Calculated properties

[r²SCAN, of the electrons alone] GePS (Cmcm): refractive index = 2.715, birefringence = 0.403
[r²SCAN, of the electrons alone, at long wavelengths] strontium tin oxide (Sr4SnO6) (R-3c): refractive index = 1.905, birefringence = 0.038
[r²SCAN, of the electrons alone, at long wavelengths] barium niobium vanadium oxide (Ba2Nb3VO12) (P1): refractive index = 2.193, birefringence = 0.080
[r²SCAN, of the electrons alone, at long wavelengths] dolomite-type MgSnB2O6: refractive index = 1.781, birefringence = 0.123